First-principles data

HfZr2Si3N8 (Pm)
functional: DFT (PBEsol)
conventional cell volume (14 atoms): 182.9 Å³

InCoLa₃ (R3̄c)
functional: r2SCAN meta-GGA
unit cell volume (hexagonal axes): 892.2 Å³
number of formula units Z: 6

Cu₃Ba₂O₄Cl₂ (I4/mmm)
functional: r²SCANh
unit cell volume (22 atoms): 425.0 Å³

CaAuCsTe₂ (Cmme)
functional: r²SCAN+rVV10
conventional cell volume: 768.5 Å³
number of atoms in the cell: 20
volume per atom: 38.42 Å³

ZrTaNbSb (I4/mmm)
functional: SevenNet-l3i5 (machine-learned potential)
unit-cell volume (Z = 4): 323.6 Å³
volume per atom: 20.23 Å³

Sn₂Ti₃O₁₀ (Cmm2)
functional: r²SCAN+rVV10
unit cell volume: 660.6 Å³
number of atoms in the cell: 60

Ga₅Pd (I4/mcm)
functional: DFT (PBEsol)
unit-cell volume: 405.1 Å³
number of formula units Z: 4

Sn₃Ba (P6₃/mmc)
functional: r2SCAN meta-GGA
volume of the conventional unit cell (Z = 2): 258.5 Å³

galaxite (Al₂MnO₄)
functional: r²SCAN+U
conventional cell volume (56 atoms): 553.3 Å³

Ba₃GeAlSn₂ (Imm2)
functional: HSE06 hybrid DFT
volume of the conventional unit cell: 489.8 Å³
number of atoms in the cell: 14

CuPb₂O₂F₂ (I4/mmm)
functional: optB86b-vdW+U
unit cell volume (Z = 2): 201.3 Å³

Al2TaAsO8 (Cmmm)
functional: SevenNet-l3i5 (machine-learned potential)
unit cell volume (Z = 2): 239.3 Å³